Simulation summary

At the rigid-ion Morse (force field) level, Ti4SnGeO12 [C222, No. 21] shows a cell volume of 703.2 Å³, a number of atoms in the cell of 36 and a volume per atom of 19.53 Å³.
At the r2SCAN meta-GGA level, BaZn2B3As2N3 [P321, No. 150] shows a cell volume of 196.5 Å³ and a number of formula units Z of 1.